When CrFe3O6 (No. 36) is calculated with r2SCAN+U, the density ρ is 4.97 g/cm3 and the energy relative to the most stable decomposition products is 64 meV per atom.

When Ag4Mg4Sb3As (No. 215) is calculated with DFT (PBEsol), the density ρ is 6.122 g/cm3, the avg. NN distance rNN is 2.754 angstrom, the cell length a is 6.405 angstrom, the avg. distance from Sb to its 4 NNs is 2.794 angstrom and the avg. distance from As to its 4 NNs is 2.713 angstrom.

Measurements on HfN (Fm-3m) find a cohesive energy of 371 kcal/mol. Measurements on HfN (NaCl type, Fm-3m) find a density of 13.936 g/cm³ (powder, 302 K, X-ray diffraction). When HfN (P63/mmc) is calculated with r2SCAN meta-GGA, the density ρ is 13.55 g/cm3, the energy relative to the most stable decomposition products is 152 meV per atom, the cohesive energy of the solid is 7.34 eV per atom and the density of states at the Fermi level is 0.17 per eV per atom.

In experiments on Rh2Sr (Cu2Mg type (C15), Fd-3m), the density is 8.605 g/cm³. We ran r2SCAN meta-GGA on Rh2Sr (No. 194) and found that its density ρ is 8.57 g/cm3, its energy relative to the most stable decomposition products is 12 meV per atom, its cohesive energy of the solid is 4.48 eV per atom and its density of states at the Fermi level is 0.76 per eV per atom.

When In2Se5 (No. 87) is calculated with r2SCAN meta-GGA, the density ρ is 5.27 g/cm3, the energy relative to the most stable decomposition products is 51 meV per atom and the cohesive energy of the solid is 2.93 eV per atom.

As measured, ZnI2O6 (phase not stated) has a density of 5.063 g/cm³ (278 K). We ran r2SCAN+rVV10 on ZnI2O6 (No. 143) and found that its density ρ is 5.53 g/cm3, its energy relative to the most stable decomposition products is 15 meV per atom and its cohesive energy of the solid is 3.08 eV per atom.

When LiCuTa2O6 (R3) is calculated with r2SCAN meta-GGA, the density ρ is 8.14 g/cm3, the energy relative to the most stable decomposition products is 50 meV per atom and the cohesive energy of the solid is 6.43 eV per atom.

When ReMo2MnLiO11 (No. 143) is calculated with r2SCAN+U, the density ρ is 3.05 g/cm3 and the energy relative to the most stable decomposition products is 42 meV per atom.